Task: estimate the GGA-PBE result for zirconium iron boride (Zr3FeB5) (Amm2).
Answer: density ρ 6.34 g/cm³, ΔE vs. competing phases 171 meV per atom, cohesive energy 6.81 eV atom⁻¹ and Fermi-level density of states 0.45 per eV per atom

Q: What does r²SCAN give for Pd2Zn (Pnma)?
A: The bulk modulus B0 is 166 GPa.

Q: What does Boltzmann equation in PET-OMAD, on a structure that the potential relaxed and DFT didn't give for scandium oxide chloride (ScOCl) (Pmmn) (temperature: 300)?
A: The MLIP-BTE mean free path Λ50 at 50% thermal conductivity accumulation at 300 K is 17.3 nm.

Task: estimate the SevenNet-0 (machine-learned potential) result for HfWC (P3m1).
Answer: lowest ω_opt(Γ) (< 0 if imaginary) 110.0 cm-1

Q: What does an independent-particle absorption spectrum (r2SCAN, shifted to HSE06's gap) give for potassium lithium selenide (KLiSe) (P4/nmm)?
A: The birefringence at a wavelength of 589 nm is 0.018, the 589 nm refractive index is 2.05 and the calculated optical absorption edge minus bandgap is 0.05 eV.

Task: estimate the HSE06 result for LiF (Fm-3m).
Answer: E_form -3.06 eV atom⁻¹
Experiment gives it a formation enthalpy of -616 kJ/mol (298 K).

Q: What does r²SCAN give for Y3Ni (Cmcm)?
A: The density ρ is 5.02 g/cm³, the ΔE vs. competing phases is 25 meV per atom, the cohesive energy is 4.43 eV atom⁻¹ and the Fermi-level density of states is 0.98 per eV per atom.

Task: estimate the r²SCAN result for CsSeO2F (Cm).
Answer: mean atomic volume 20.3 A^3/atom